compound, space group, functional, enthalpy of formation [eV atom⁻¹]
AlSiO3, P-31m, r²SCAN0, -3.0
Sr2MgFeO6, Fm-3m, r²SCAN+U, -2.3